DFT results

r²SCAN+rVV10 gives orthorhombic K2VAs2 (Ibam, no. 72) (calculated at 300 K) a cubic forces at classical thermal displacements percent of harmonic of 21, a four phonon percent of heat carrying phonons scattering of 11 and a tunnelling percent of conductivity of 5. HSE06 gives hexagonal WAl2 (P6422, no. 181) (at 4 gigapascals) a theoretical band gap of 0.00 eV. r²SCAN+SOC gives RaSrCaSeO6 (F-43m) a valence split off energy of 0.018 eV, a valence spin splitting of 0.00 meV and a conduction spin splitting of 0.00 meV. rVV10 gives monoclinic In4Se5S (Cm, no. 8) (-2.4% uniaxial strain parallel to [010]) a theoretical band gap of 0.32 eV.